Calculated properties

When AsFS in P2₁, No. 4 is calculated with r²SCAN+D3(BJ), the unit cell volume is 116.6 Å³, the number of formula units Z is 2 and the volume per atom is 19.43 Å³. When As₄BeGe₂Mg in I-42m, No. 121 is calculated with PET-OMAD-S (machine-learned potential), the unit cell volume is 352.1 Å³ and the number of atoms in the cell is 16.